First-principles data

tetragonal PtRh2Sc3 (P4/mmm), (001) plane strained biaxially by -1% / r²SCAN+SOC / calculated band gap: 0.00 eV
monoclinic AlCrF6In (C2), T/K = 300 / r²SCAN+U / median group velocity of heat-carrying phonons along the direction of lowest thermal conductivity: 1.2 km/s / median phonon lifetime (heat-carrying modes, minimum-κ direction): 2.4 ps